r2SCAN predicts that In4SnBi (space group Pmma) has a volume of the unit cell of 336.5 Å³ and a number of atoms in the cell of 12. PBEsol predicts that Li$_3$VTe$_4$ (space group P$\bar{4}$3m, no. 215) has a volume of the unit cell of 270.2 Å³ and a number of formula units Z of 1. PBE predicts that Ta$_3$Au (space group Fm$\bar{3}$m, no. 225) has a volume of the unit cell of 287.0 Å³ and a number of formula units Z of 4. PBE predicts that In$_2$GaAlS$_6$ (space group R3, no. 146) has a volume of the unit cell (hexagonal axes) of 612.6 Å³, a number of formula units Z of 3 and a volume per atom of 20.42 Å³.